DFT results

r²SCAN gives InAlSb2 [P-4m2] a powder SHG coefficient of 114 pm/V, a maximum SHG coefficient d for parallel pump and harmonic polarizations of 156 pm/V and a nonlinear optical Miller delta δ_M of 0.086 pm/V. r²SCAN predicts that Cr2WO6 [P-31m] has a modulus of rigidity (G) of 147 GPa and an E-modulus of 371 GPa. r²SCAN predicts that Sc6RhIr5 [Cmmm] has a single-crystal elastic constant C11 of 281 GPa, a single-crystal elastic constant C12 of 112 GPa, a single-crystal elastic constant C13 of 135 GPa, a single-crystal elastic constant C22 of 280 GPa, a single-crystal elastic constant C23 of 136 GPa and a single-crystal elastic constant C33 of 253 GPa. r²SCAN gives Sc4Ni2PdAg [R-3m] a 400–700 nm absorption cross section per volume of a sphere in water in the small-particle limit of 24 μm²/μm³ and a 700–1350 nm absorption cross section per volume of a sphere in water in the small-particle limit of 9.7 μm²/μm³. r2SCAN+rVV10 with HSE06 band edges predicts that the SrSb2O6(10-12)/Ca2ZnN2(001) heterojunction has a valence band offset of SrSb2O6 with respect to Ca2ZnN2 of -4.00 eV and a conduction band offset of SrSb2O6 with respect to Ca2ZnN2 of -0.75 eV. r2SCAN + SOC gives holes in the valence band of Sr3CaPtO6 [R-3c] (remark: The holes are so heavy that they may hop rather than move in bands, which the calculation assumes) a maximum power factor per unit relaxation time (PF/τ) at room temperature of 5.6 ×10¹⁰ W/(m K² s), a maximum power factor per unit relaxation time (PF/τ) at 600 K of 4.6 ×10¹⁰ W/(m K² s) and a maximum power factor per unit relaxation time (PF/τ) at 900 K of 3.9 ×10¹⁰ W/(m K² s). r²SCAN predicts that a (111)-oriented surface of DyGaSn [Cmcm] has an E_vac − E_F of 3.8 eV. r²SCAN gives a (011)-oriented surface of LaCuSe2 [P21/c] an E_surf of 0.5 J/m².